According to r²SCAN, harmonic, MgAl2SiN4 (space group Pmn21) has a ratio of the lowest phonon gap's upper edge to its lower (1 if there is no gap) by r2SCAN of 1, a zero-point energy by r2SCAN of 98.9 meV per atom and a vibrational entropy at 298 K by r2SCAN of 82.4 J/(mol K).

According to harmonic phonons (r²SCAN, with PBEsol+U's Born charges), CuAl3O6 (copper aluminum oxide) (space group R-3) has a ratio of the lowest phonon gap's upper edge to its lower (1 if there is no gap) by r2SCAN of 1.01, a zero-point energy by r2SCAN of 86.5 meV per atom, a vibrational entropy at 298 K by r2SCAN of 117 J/(mol K) and a harmonic heat capacity at 298 K by r2SCAN of 166 J/(mol K).

According to r²SCAN, harmonic, Na2HfF6 (space group P-62m) has a ratio of the lowest phonon gap's upper edge to its lower (1 if there is no gap) by r2SCAN of 1, a zero-point energy by r2SCAN of 51.0 meV per atom, a vibrational entropy at 298 K by r2SCAN of 213.3 J/(mol K) and a harmonic heat capacity per volume at 298 K by r2SCAN of 3.17 MJ/(m³·K).

At the r²SCAN, harmonic level, Lu2W3O12 (space group R-3c) shows a ratio of the lowest phonon gap's upper edge to its lower (1 if there is no gap) by r2SCAN of 1.13, a zero-point energy by r2SCAN of 67.7 meV per atom and a vibrational entropy at 298 K by r2SCAN of 442 J/(mol K).

At the r²SCAN, harmonic level, Ca2GaSi3 (calcium gallium silicide) (space group Imm2) shows a ratio of the lowest phonon gap's upper edge to its lower (1 if there is no gap) by r2SCAN of 1.06, a zero-point energy by r2SCAN of 39.2 meV per atom and a vibrational entropy at 298 K by r2SCAN of 173.4 J/(mol K).

According to r²SCAN+rVV10, harmonic, stannite Cu2CdSiTe4 (space group I-42m) has a ratio of the lowest phonon gap's upper edge to its lower (1 if there is no gap) by r2SCAN of 1.8, a zero-point energy by r2SCAN of 26.2 meV per atom and a vibrational entropy at 298 K by r2SCAN of 322.4 J/(mol K).

According to r²SCAN+rVV10, harmonic, rock-salt SrSe has a ratio of the lowest phonon gap's upper edge to its lower (1 if there is no gap) by r2SCAN of 1, a zero-point energy by r2SCAN of 22.4 meV per atom and a vibrational entropy at 298 K by r2SCAN of 80.2 J/(mol K).

When LiI (Fm-3m) is measured, the standard entropy is 86.7 J/(mol K) (cubic, 298 K). At the r²SCAN, harmonic level, cubic LiI shows a ratio of the lowest phonon gap's upper edge to its lower (1 if there is no gap) by r2SCAN of 1.37, a zero-point energy by r2SCAN of 21.9 meV per atom and a vibrational entropy at 298 K by r2SCAN of 87.2 J/(mol K).

According to r²SCAN, harmonic, Cu3GaS4 (copper gallium sulfide) (space group I-42m) has a ratio of the lowest phonon gap's upper edge to its lower (1 if there is no gap) by r2SCAN of 1.45, a zero-point energy by r2SCAN of 39.6 meV per atom and a vibrational entropy at 298 K by r2SCAN of 235.2 J/(mol K).